Simulation summary

We ran r²SCAN on CaZrV2O8 (I-4m2) and found that its unit cell volume is 301.9 Å³ and its number of atoms in the cell is 24. When Ba1 La2 Pt1 (R-3m, #166) is calculated with AM05, the unit cell volume (hexagonal axes, Z = 3) is 470.7 Å³.